monoclinic Hf$_{2}$ScRu$_{4}$In (P2/m) | HSE06 | volume of the unit cell (16 atoms): 263.3 Å³
Fe2Ga2GeN5 (P1) | r2SCAN | volume of the conventional unit cell (Z = 1): 113.9 Å³ | volume per atom: 11.39 Å³
orthorhombic YCuS$_{2}$ (Pnma) | r2SCAN | unit-cell volume: 331.5 Å³ | number of atoms in the cell: 16
cubic molybdenum(VI) oxide (MoO$_{3}$) (P2$_{1}$3) | r2SCAN | unit-cell volume: 1102 Å³ | number of atoms in the cell: 64
cubic AuIn (Pm$\bar{3}$m) | PET-OMat-S (machine-learned potential) | volume of the conventional unit cell (Z = 1): 43.12 Å³ | volume per atom: 21.56 Å³
rhombohedral antimony | PET-MAD-S 1.6 (machine-learned potential) | unit cell volume (hexagonal axes, 6 atoms): 190.1 Å³
rhombohedral Ba$_{2}$SrB$_{6}$O$_{12}$ (R$\bar{3}$c) | r2SCAN | unit cell volume (hexagonal axes): 1670 Å³ | number of atoms in the cell: 126 | volume per atom: 13.25 Å³
tetragonal MgZnO$_{2}$ (I$\bar{4}$2d) | LDA | conventional cell volume: 185.3 Å³ | number of formula units Z: 4 | volume per atom: 11.58 Å³